Calculated properties

Q: What does DFT-r2SCAN give for AcBiSnO6 [P-31c]?
A: The elastic constant (C11) is 217 GPa, the elastic constant (C12) is 113 GPa, the elastic constant (C13) is 83.0 GPa, the elastic constant (C33) is 142 GPa, the elastic constant (C44) is 54.5 GPa and the elastic constant (C15) is 20.6 GPa.

Task: estimate the DFT-r2SCAN result for W5RuIr6 [Immm].
Answer: interband ε2 (3 eV) 26 and interband ε2 (5 eV) 14

Task: estimate the DFT-r2SCAN result for monoclinic Mg2SiGeO6 [C2/m, no. 12].
Answer: calculated smallest direct gap 4.577 eV

Q: What does DFT-r2SCAN give for orthorhombic Mg3TiO2(BO3)2 [Pmc21, no. 26]?
A: The distance to the next valence band is 0.00 eV.

Task: estimate the DFT-r2SCAN result for monoclinic NaAuS3 (sodium gold sulfide) [C2/c, no. 15].
Answer: nearest neighbours (S–S) 2.10 Å, nearest neighbours (Au–S) 2.29 Å and nearest neighbours (Na–S) 2.90 Å

Q: What does r²SCAN shifted to the HSE06 gap give for Mg3Ta6O11 [P-3m1]?
A: The calculated onset above band gap is 0.37 eV, the onset of direct absorption at 10 per μm is 2.75 eV, the direct absorption at 589 nm is 2.4 per μm and the efficiency of an ideal solar cell 0.5 μm thick by direct absorption is 18.7 %.

Task: estimate the DFT-r2SCAN result for Sr2AgSbO6 [P21/c].
Answer: r2SCAN gap without the coupling 1.45 eV

Task: estimate the DFT-r2SCAN result for ZrRuPtIn [I-4m2].
Answer: nearest neighbours (Ru–In) 2.84 Å, nearest neighbours (Zr–Pt) 2.84 Å and nearest neighbours (Zr–Ru) 2.84 Å